Simulation summary

compound	space group	theory	result
CuBaSi	P2$_{1}$3	GGA-PBEsol	unit cell volume (Z = 4) 278.6 Å³
C$_{5}$H$_{17}$N$_{2}$NaO$_{11}$P$_{2}$	P$\bar{1}$	r²SCAN+rVV10	unit cell volume 654.4 Å³; number of formula units Z 2